Computed values

Task: estimate the r²SCAN result for pre-perovskite PbTiO3 (space group I4/m) (at 15 GPa).
Answer: volume change -14.58 %